| Formula | Symmetry | Method | ΔH_f [eV/atom] |
|---|---|---|---|
| indium tin oxide (In2SnO5) | I41/amd, no. 141 | r²SCAN | -1.66 |
| TaCuNi | P63/mmc | SCAN+rVV10 | -0.08 |